First-principles data

Calculations on Si: silicon with 2 B added and 3 Si removed, structure 0bf997 with PBEsol yield a net change in energy since the start of -0.26 eV. With PBEsol, we obtain for HfO2: polar orthorhombic HfO2 with 1 H added, in charge state +1, structure f5f99b a net change in energy since the start of -0.73 eV. Calculations on In2O3: In2O3 with 1 N and 2 Sn added, and 2 In removed, in charge state +1, structure bf873f with PBEsol yield a net change in energy since the start of 0.50 eV. With DFT (r2SCAN), we obtain for AlN: AlN with 1 C and 3 O added, and 1 Al and 2 N removed, in charge state −1, structure 77b967 a net change in energy since the start of -3.07 eV. Calculations on Al2O3: α-Al2O3 with 4 N added and 2 O removed, in charge state −2, structure 378a0f with PBEsol yield a net change in energy since the start of -0.71 eV. Calculations on SiO2: α-quartz with 2 B and 3 O added, in charge state −2, structure 8ac648 with PBEsol yield a net change in energy since the start of -1.13 eV.